Ge2Ni3Si2Zr (Pm) by MS0 → electronic density of states near the Fermi level (within about 0.2 eV) 0.372 states/eV per atom
intermetallic Y3Ir2Zn (P4/mmm), with the lattice vectors of Y3Ir2Au by BLYP (remark: doubtful) → electronic density of states near the Fermi level (within about 0.2 eV) 0.595 states/eV per atom
W4Ni (I4/m), -1% biaxial strain in the (001) plane by PBEsol → electronic density of states near the Fermi level (within about 0.2 eV) 0.858 states/eV per atom, E_strain 2.714 meV atom⁻¹, mean in-plane normal stress in the tension-positive convention -3.056 GPa
S3Se3V2Zr (P3m1) by r²SCAN+D3(BJ) → electronic density of states near the Fermi level (within about 0.2 eV) 0.453 states/eV per atom, spin polarisation near the Fermi level 77.69 %, highest spin moment of any atom 1.315 μB
intermetallic Nb2V3Al(10-10) surface (P6_3/mmc), 8.4 Å thin film by r2SCAN → electronic density of states near the Fermi level (within about 0.2 eV) 1.142 states/eV per atom
C5Si2TiV2 (P3m1), biaxially strained by -0.5% in the (0001) plane by PBEsol (remark: doubtful: the average over energy may be far from the value at the Fermi level itself, and can even change the other way) → electronic density of states near the Fermi level (within about 0.2 eV) 0.446 states/eV per atom
titanium vanadium niobium nitride (TiVNbN3) (P3m1), with the lattice vectors of TiVCrN3 by PBEsol (remark: doubtful) → electronic density of states near the Fermi level (within about 0.2 eV) 0.529 states/eV per atom
GeSbZn (P-3m1) by PBEsol → electronic density of states near the Fermi level (within about 0.2 eV) 0.211 states/eV per atom
intermetallic NiAg3 (Pmmm) by PBEsol → electronic density of states near the Fermi level (within about 0.2 eV) 0.527 states/eV per atom, average Fermi velocity 4.835 10⁵ m/s, Hill-averaged shear modulus GH 34.11 GPa, E_Hill 94.51 GPa, ν_VRH 0.385, polycrystalline longitudinal sound velocity 4.167 km s⁻¹
IrO2 (P42/mnm), +2% uniaxial strain along [100], other dimensions held by HISS → electronic density of states near the Fermi level (within about 0.2 eV) 0.367 states/eV per atom, E_strain 4.996 meV atom⁻¹, applied uniaxial stress (σ > 0 for tension) 7.653 GPa
ordered AgIn0.5Ga0.5 (P4/mmm), with the lattice vectors of Mg2InGa by PBEsol → electronic density of states near the Fermi level (within about 0.2 eV) 0.396 states/eV per atom
Ti3VAl2N2 (P3m1), (11-20) surface, 5.9 Å film by r2SCAN → electronic density of states near the Fermi level (within about 0.2 eV) 0.631 states/eV per atom
Al2FeIr2PtTi2 (P-4m2) by HSE06 → electronic density of states near the Fermi level (within about 0.2 eV) 0.191 states/eV per atom, spin polarisation near the Fermi level 40.80 %, Hill-averaged shear modulus GH 106.9 GPa, E_Hill 262.2 GPa, elastic stiffness coefficient c11 240.8 GPa, elastic stiffness coefficient c12 53.51 GPa
intermetallic LaCu5 (F-43m) by PBEsol → electronic density of states near the Fermi level (within about 0.2 eV) 0.481 states/eV per atom, Hill-averaged shear modulus GH 32.18 GPa, E_Hill 88.23 GPa, elastic stiffness coefficient c11 158.7 GPa, elastic stiffness coefficient c12 91.59 GPa, elastic stiffness coefficient c44 31.31 GPa
rock-salt HfC (Fm-3m) by BLYP → electronic density of states near the Fermi level (within about 0.2 eV) 0.136 states/eV per atom
Zr2Ti4GeAs2 (Amm2), at 3 GPa by AM05 → electronic density of states near the Fermi level (within about 0.2 eV) 0.545 states/eV per atom